DFT results

r2SCAN meta-GGA predicts that Vac_Si–Ti_Si in 4H-silicon carbide (remark: Ti_Si–v_Si can rearrange into a lower defect; v_Si can rearrange into a lower defect) has an association energy for Ti_Si[0] + Vac_Si[2−] -> (Ti_Si–Vac_Si)[2−] (isolated defects minus complex) of 0.43 eV and an association energy for Ti_Si[0] + Vac_Si[3−] -> (Ti_Si–Vac_Si)[3−] (isolated defects minus complex) of 0.52 eV.
r2SCAN meta-GGA predicts that cotunnite-type thorium(IV) sulfide (at T = 600 K) has a lattice thermal conductivity (κl) along [100] of 1.4 W/(m·K), a lattice thermal conductivity κl in the b direction of 1.3 W/(m·K) and a phonon thermal conductivity parallel to c of 1.1 W/(m·K).